Simulation summary

| Compound | Space group | Case | Method | Remark | Result |
|---|---|---|---|---|---|
| NbS | P-3m1 | Ti_Nb defect, 1 in 18 | PBEsol | - | substitution energy -1.06 eV |
| Rb₂Te₃ | Pnma | Br_Te defect, site 4c at 0.01 0.25 0.7 | HSE06 | further charges may be stable | ε(1+/1-) − Ev 0.65 eV; Ec − ε(1+/1-) 0.73 eV |
| Ge₂NdRh₂ | I4/mmm | (103) facet, terminated by Rh over Ge | r2SCAN | - | displacement of surface rhodium atoms away from the middle of the slab -0.37 Å |
| YNbO4 | C2/m | - | r2SCAN | - | mean atoms-in-molecules (AIM) basin volume for Y 13.3 Å3; mean atoms-in-molecules (AIM) basin volume for Nb 9.5 Å3; mean atoms-in-molecules (AIM) basin volume for O 16.6 Å3 |